Computed values

B1 Hf4 N2 in Cmcm, #63 | r2SCAN meta-GGA | elongation of the Wulff polyhedron 1.02 | ECS flatness 1.02 | proportion of the equilibrium particle surface occupied by the dominant facet type 37 % | average surface energy of the equilibrium crystal shape 2.19 J m⁻² | E_form (5 nm NP) -1.093 eV atom⁻¹ | particle sphericity from the Wulff construction 0.93
Ag1 B1 S2 in I-42d, #122, at 600 K | r2SCAN meta-GGA | phonon thermal conductivity 1.5 W/(m K) | lattice thermal conductivity κ_pure of isotopically pure material 1.5 W/(m K) | lattice contribution to the thermal conductivity with 100 nm grains 1.4 W/(m K) | lattice component of thermal diffusivity 0.60 mm²/s | isochoric volumetric heat capacity 2.42 MJ/(m³ K) | mode-heat-capacity-weighted average anharmonic linewidth as a percentage of frequency 6.3
weberite calcium pyroantimonate, at 300 K | r2SCAN meta-GGA | phonon thermal conductivity 2.9 W/(m K) | lattice thermal conductivity κ_pure of isotopically pure material 2.9 W/(m K) | lattice contribution to the thermal conductivity with 100 nm grains 2.4 W/(m K) | lattice component of thermal diffusivity 1.2 mm²/s | isochoric volumetric heat capacity 2.48 MJ/(m³ K) | mode-heat-capacity-weighted average anharmonic linewidth as a percentage of frequency 4.7
Ge1 Mg1 Ni2 in P6_3/mmc, #194 | r2SCAN meta-GGA | reflectivity (450 nm) 39 % | reflectivity (550 nm) 58 % | reflectivity (633 nm) 60 % | reflectivity (650 nm) 60 %
Li2 O2 Pr1 Se2 Tb1 in P4mm, #99 | r2SCAN shifted to the HSE06 gap (remark: 4f levels left out) | photon energy at which the direct absorption coefficient reaches 1 μm⁻¹ 4.36 eV | calculated energy difference ΔE (absorption onset minus band gap) 0.85 eV | photon energy at which the direct absorption coefficient reaches 10 μm⁻¹ 4.52 eV | direct contribution to the absorption coefficient at 589 nm 0.00 per μm | ideal PCE at 0.5 μm absorber thickness (direct transitions only) 0.2 %
Bi1 Sn4 Te3 in I4/mmm, #139 | r2SCAN+rVV10 | small-sphere absorption in water over the 400–700 nm range 7.8 μm²/μm³ | small-sphere absorption in water over the 700–1350 nm range 2.2 μm²/μm³
Mo1 Nb2 Ti3 in P2_1/m, #11 | G₀W₀@r2SCAN | G0W0 electron lifetime at 2 eV 5.0 fs | electron inelastic mean free path λ at 2 eV in the G0W0 approximation 1.5 nm | electron inelastic mean free path λ at 5 eV in the G0W0 approximation 0.4 nm | hot-hole lifetime at 2 eV (G0W0) 2.8 fs | inelastic scattering length of holes at 2 eV in the G0W0 approximation 0.66 nm
Sc2MnAlC in P4/mmm | r2SCAN meta-GGA | Vzz(Sc) -8.66 ×10²¹ V/m² | (Vxx − Vyy)/Vzz at the Sc site 0.16 | absolute value of eQV_zz/h at the scandium nucleus 46.1 MHz | highest nuclear quadrupole resonance frequency of scandium 9.84 MHz | Vzz(Mn) -12.3 ×10²¹ V/m² | (Vxx − Vyy)/Vzz at the Mn site 0.00
Ag1 Ba1 Si1 in P2_13, #198 | r2SCAN meta-GGA | reflectivity (450 nm) 50 % | reflectivity (550 nm) 50 % | reflectivity (633 nm) 43 % | reflectivity (650 nm) 42 %
CuBr(110)/Si(110) junction, coincidence cell 3 | r2SCAN+rVV10 with dielectric-dependent hybrid r2SCAN band edges (remark: this method missed its lab check) | band offset VBM(film) − VBM(substrate) -0.99 eV | band offset CBM(film) − CBM(substrate) 0.57 eV
LaAuAsH in P3m1 | PBE0 | calculated band gap 1.6 eV
C24H38N2O4 in P-1, #2 | HSE06 hybrid DFT | calculated band gap 3.9 eV
H2 K1 P1 S2 in C2/c, #15 | r2SCAN meta-GGA | F_vib(50 K) 108 meV atom⁻¹ | F_vib(100 K) 103 meV atom⁻¹ | F_vib(200 K) 86 meV atom⁻¹ | F_vib(298 K) 62 meV atom⁻¹ | F_vib(600 K) -43 meV atom⁻¹ | F_vib(1000 K) -231 meV atom⁻¹
BaIrO3 (barium iridate) in C2/c, #15 | r2SCAN meta-GGA | Curie point 172 K | TMF 397 K | paramagnetic Curie temperature θp 252 K | energy width of the spin-wave spectrum 669 meV; vs expt.: BaIrO3 (phase not stated): Curie temperature = 175 K
Ag3 S4 Ta1 in P-43m, #215, point defect V_S | r2SCAN+rVV10 with HSE06 band edges | E(-/0) - E_VBM 2.56 eV | E_CBM - E(-/0) 0.22 eV
Mo1 O8 W2 Y1 in P2/c, #13 | r2SCAN+U shifted to the HSE06 gap | static refractive index n(0) 2.41 | clamped-ion dielectric permittivity ε(∞) 5.81 | 589 nm refractive index 2.47 | optical anisotropy Δn in the long-wavelength limit 0.108 | Δn at 589 nm 0.287 | photon energy at which the direct absorption coefficient reaches 1 μm⁻¹ 1.59 eV
Co1 Sc6 Sn2 in P-62m, #189 | r2SCAN meta-GGA | net magnetization 0.3 Bohr magnetons per atom
Br1 I1 O8 Rb2 in I-4m2, #119, at 7.5 GPa | SG4 | cell volume per atom 16 Å³/atom
NiPS3 in C2/m | r2SCAN meta-GGA | paramagnetic Curie temperature θp -158 K; vs expt.: Curie-Weiss temperature = -712 K
Hf1 I14 Mg2 Sn3 (1 0 0) surface in P1, #1 | r2SCAN meta-GGA | specific surface energy 0.1 J m⁻²
Ga3 Y1 in Pm-3m, #221, -1% biaxial strain in the (001) plane | PET-MAD-S 1.6 (machine-learned potential) | cell volume per atom 19 Å³/atom
PtY on amorphous ZrO2 | r2SCAN meta-GGA (remark: a learned potential made the glass; this method failed a lab check: effective work function on HfO₂) | effective work function 3.674 eV
Ag1 Li1 Pa2 S6 in R3, #146 | r2SCAN meta-GGA | m*_DOS (electrons) 3.7 mₑ | effective conduction band density of states (300 K) 1.8e+20 per cm³ | energy offset of the second conduction band from the first 0.02 eV | mh 1.8 mₑ | mdh* 5.3 mₑ | effective density of states at the valence band edge at room temperature 3e+20 per cm³
Mg8Se5S3 in I4/mmm | DFT (PBEsol) | highest phonon frequency at q = 0 for the cell used in the calculation 354.4 cm⁻¹ | enthalpy of mixing ΔH_mix from the Fm-3m end members MgS and MgSe 17.88 meV atom⁻¹
As1 Be1 Na1 O4 in I-4, #82 | r2SCAN meta-GGA | absolute value of eQV_zz/h at the beryllium nucleus 0.099 MHz | highest nuclear quadrupole resonance frequency of beryllium 0.050 MHz | Vzz(As) 0.94 ×10²¹ V/m² | (Vxx − Vyy)/Vzz at the As site 0.00 | absolute value of eQV_zz/h at the arsenic nucleus 7.09 MHz | highest nuclear quadrupole resonance frequency of arsenic 3.55 MHz
LiSrAlF6 (LiSAF) in P2_1/c, #14 | r2SCAN meta-GGA | calculated band gap 8.4 eV; vs expt.: LiSrAlF6 (P-31c): optical gap = 10.4 eV (optical absorption edge)
Ag2 Pd6 Pt1 in C2/m, #12 | r2SCAN meta-GGA | B 165 GPa
Cl6 Cu1 Li1 Rb2 in Fm-3m, #225 | r2SCAN meta-GGA | E above hull 30 meV atom⁻¹ | cohesive energy (E_coh) 3.02 eV atom⁻¹ | ρ 3.14 g/cc
Ge5 Se5 Sn1 Te1 in P3m1, #156, at 0.5 GPa | HSE06 hybrid DFT (remark: without LO-TO splitting) | highest Γ-point phonon frequency 207 cm⁻¹
O5 Sc2 Ti1 in C2/m, #12 | r2SCAN+U | ρ 3.68 g/cc
Ce3 K3 Pa1 S8 in R-3m, #166 | r2SCAN+rVV10 | E_form -2.1 eV atom⁻¹
Li3CmBi2 in P-3m1, #164 | r2SCAN meta-GGA | Vzz(Bi) 3.38 ×10²¹ V/m² | (Vxx − Vyy)/Vzz at the Bi site 0.00 | absolute value of eQV_zz/h at the bismuth nucleus 34.5 MHz | highest nuclear quadrupole resonance frequency of bismuth 5.75 MHz